- GeS2 (germanium disulfide) in I-43m: r2SCAN+rVV10 unit cell volume (Z = 12) 1045 Å³